## Y2UPuO8 [Pmmm]
r2SCAN+U results
sizes of spin moments (with spin-orbit coupling, Pu): 3.46 μB
net spin moment (with spin-orbit coupling): 3.85 μB per formula unit

## Nb on amorphous Al2O3
DFT (r2SCAN) results
remark: a learned potential made the glass; this method failed a lab check: effective work function on HfO₂
effective work function: 3.92 eV

## Ti2V2SiC3 [P6_3/mmc]
DFT (r2SCAN) results
net moment: 0.00 μB/atom

## Zn2AuGaSe4 [I-42m]
DFT (PBEsol) results
energy of formation: -0.48 eV/atom